Computed values

Crystal & Space group & Functional & Remark & Result \\
\hline
rhombohedral SrZn2OTe2 & R3m & r2SCAN meta-GGA & - & cell volume V (hexagonal axes) 452.7 Å³; number of formula units Z 3 \\
hexagonal TaSTe & P-6m2 & PBE+D3(BJ) & - & cell volume V 128.6 Å³; number of atoms in the cell 6 \\
orthorhombic La5Sn2Ge & Pbam & r²SCAN+rVV10 & - & cell volume V 527.8 Å³; number of atoms in the cell 16 \\
trigonal NiRu2Ga3 & P-3m1 & DFT (PBEsol) & - & cell volume V (Z = 1) 77.38 Å³ \\
hexagonal Nb3VS8 & P-6m2 & r²SCAN+rVV10 & - & cell volume V (12 atoms) 229.6 Å³ \\
Cs2Rb2CdP2 & R-3m & SCAN & - & cell volume V (hexagonal axes) 900.4 Å³; number of atoms in the cell 21 \\
monoclinic NiZnO2 & Cm & PET-OMat-S (machine-learned potential) & not the ground state & cell volume V 98.03 Å³; number of formula units Z 2 \\
orthorhombic Re2C & Pbcn & r2SCAN meta-GGA & - & cell volume V (12 atoms) 142.2 Å³ \\
tetragonal Mo2IrCo & P4/mmm & DFT (PBEsol) & - & cell volume V 54.36 Å³; number of atoms in the cell 4; volume per atom 13.59 Å³ \\
rhombohedral La2GeI2 & R-3m & HSE06+D3 & - & cell volume V (hexagonal axes, Z = 3) 531.9 Å³; volume per atom 35.46 Å³ \\
tetragonal La2HfIr4Ge3 & P-4m2 & r2SCAN meta-GGA & - & cell volume V (Z = 1) 193.6 Å³; volume per atom 19.36 Å³ \\
monoclinic HfZrS4 & C2/m & PBE+D3(BJ) & - & cell volume V 259.9 Å³; number of formula units Z 2 \\
trigonal LiZnAlF6 & P312 & r2SCAN meta-GGA & - & cell volume V (9 atoms) 89.55 Å³; volume per atom 9.950 Å³ \\
Cu2HgGeS4 & P1 & DFT (PBEsol) & - & cell volume V 317.5 Å³; number of atoms in the cell 16 \\
ZrTiSi2 & Pmc21 & r2SCAN meta-GGA & - & cell volume V (8 atoms) 130.5 Å³ \\
Y2Hf2Rh3 & R-3m & SevenNet-0 (machine-learned potential) & - & cell volume V (hexagonal axes) 457.5 Å³; number of atoms in the cell 21 \\